First-principles data

## BaAu2SbSe4 (space group I222)
r²SCAN+rVV10 results
computed band gap with spin-orbit coupling: 0.00 eV

## CaLaInGa (space group F-43m)
r²SCAN results
interband ε2 (3 eV): 6.6
interband ε2 (5 eV): 4.9

## ZrSi2 (001) (Cmcm)/Y2O3 (110) (Ia-3)
r²SCAN+rVV10 results
remark: this method failed a lab check: work of separation
work of separation: 1.47 J/m²

## ZnIn2 (space group I4/mcm)
r²SCAN+SOC results
density of states within about 0.2 eV of the Fermi level: 0.352 states/eV per atom

## La6AgSe5 (space group C2/m)
r²SCAN+rVV10 results
permittivity at 633 nm (ε1): -2.5
permittivity at 633 nm (ε2): 3.3

## WOF4 (space group P-1)
GGA-PBE results
remark: it relaxed far from the starting structure
formation energy: -2.60 eV per atom
experimental value: WOF4 (C2/m): formation enthalpy = -1407 kJ/mol (298 K)

## Fr2SeO3 (space group P-3m1)
r²SCAN + SOC results
r2SCAN gap with the coupling: 4.45 eV

## EuAg2SnSe4 (space group I222)
r²SCAN+rVV10 results
magnetic moment: 0.00 μB per atom

## Ag3CuTa12O32 (space group P2), ISPIN = 1
HSE results
formation energy: -2.58 eV per atom

## iron(II) selenate (space group Pmn21)
BEEF-vdW results
remark: not the ground state
largest spin moment on one atom: 3.628 μB

## BaAg2SnTeSe3 (space group P1)
HSE results
electronic permittivity: 7.15
refractive index: 2.67
birefringence: 0.301
reflectance below the gap: 0.208
electronic polarisability: 37.4 Å³ per formula unit

## La2Ni4GaAl3 (space group P-4m2)
AM05 results
density of states within about 0.2 eV of the Fermi level: 0.793 states/eV per atom

## trinickel boride (space group R-3c), keeping the Ni3C lattice
GGA-PBEsol results
lowest optical phonon at the zone centre (negative if imaginary): 52.97 cm⁻¹

## CsNaPH (space group P3m1)
r²SCAN+rVV10 results
rms displacement at 298 K (H, c): 0.192 Å
rms displacement at 298 K (H, perpendicular to c): 0.266 Å

## MgZr4O9 (space group C2/m), mobile electrons
HSE06 + SOC results
highest power factor over relaxation time (300 K): 4.3 ×10¹⁰ W/(m K² s)
highest power factor over relaxation time (600 K): 6.7 ×10¹⁰ W/(m K² s)
highest power factor over relaxation time (900 K): 7.9 ×10¹⁰ W/(m K² s)

## Tl3Y2SbSe6 (space group C2/m)
r²SCAN+rVV10 results
formation energy: -1.20 eV per atom

## InGaAl2N3P (space group Ima2)
r²SCAN results
density: 4.622 g/cm³
mean distance to the nearest neighbour: 2.016 Å
lattice constant a: 6.899 Å
lattice constant b: 6.727 Å
lattice constant c: 9.645 Å

## NbTe3Se8 (space group C2/m)
rVV10 results
bulk modulus: 35 GPa

## zinc-blende beryllium telluride
HSE results
computed least direct gap: 4.49 eV
computed band gap with spin-orbit coupling: 2.38 eV
experimental value: smallest direct gap = 4.2 eV, band gap = 2.8 eV (indirect)

## nickel chromate (space group Cmcm), at T = 300 K
r²SCAN+U results
median free path (heat carriers): 40 nm
median speed (heat carriers): 3.3 km/s
median lifetime (heat carriers): 12 ps

## Mn2ZnSi3 (space group Amm2)
r²SCAN results
shear modulus: 153 GPa
Young's modulus: 367 GPa

## Ti3InC2 (space group P63/mmc)
r²SCAN results
bulk modulus: 161 GPa

## ScTa6C3S6 (space group C2/m)
r²SCAN results
field gradient Vzz (Sc): -2.54 ×10²¹ V/m²
field gradient's asymmetry (Sc): 0.04
quadrupole coupling size (Sc): 13.5 MHz
highest NQR line (Sc): 2.89 MHz

## half-Heusler ScNiSb, (111) facet, ISPIN = 1
r²SCAN results
remark: may be polar
surface energy: 1.75 J/m²

## KSr2Cr2F11 (space group I4/mmm)
r²SCAN+U results
formation energy: -3.52 eV per atom

## lithium hexathiohypodiphosphate (space group P-3m1), substitutional N impurity at the S site (N(S)), Wyckoff 6i, at 0.44 0.56 0.75 in direct coordinates
r²SCAN with HSE06 band edges results
transition level above valence band (+2/+1): 0.04 eV
transition level below conduction band (+2/+1): 3.68 eV
transition level above valence band (0/-1): 0.75 eV
transition level below conduction band (0/-1): 2.97 eV

## Y2O2Se (space group P63/mmc)
r²SCAN results
mean Bader charge (Y): 2.14 e
mean Bader charge (O): -1.45 e
mean Bader charge (Se): -1.38 e

## HfNb2Ga4 (space group I4/mmm)
r²SCAN results
mean Bader basin volume (Hf): 16.2 Å³
mean Bader basin volume (Nb): 15.7 Å³
mean Bader basin volume (Ga): 17.7 Å³

## Er2MoO6 (space group C2/c)
r²SCAN shifted to the HSE06 gap results
refractive index at 589 nm (along b): 2.14
refractive index at 589 nm (at 5° from c): 2.21
refractive index at 589 nm (nearly perpendicular to the bc plane): 2.26

## rubidium guanidinate (space group Pnma), mobile electrons
HSE06 + SOC results
Seebeck coefficient at 900 K (doping 1e+18 per cm³): -766 μV/K
Seebeck coefficient at 900 K (doping 1e+19 per cm³): -568 μV/K
Seebeck coefficient at 900 K (doping 1e+20 per cm³): -369 μV/K
Seebeck coefficient at 900 K (doping 1e+21 per cm³): -170 μV/K

## Sn3Ge (space group P-4m2), migration of the Sn interstitial, path: the easiest
r²SCAN on a learned potential's paths results
migration barrier: 0.60 eV

## copper(II) tungstate (space group P-1)
r²SCAN results
elastic constant (C11): 112 GPa
elastic constant (C12): 59.8 GPa
elastic constant (C13): 39.8 GPa
elastic constant (C22): 182 GPa
elastic constant (C23): 93.1 GPa
elastic constant (C33): 171 GPa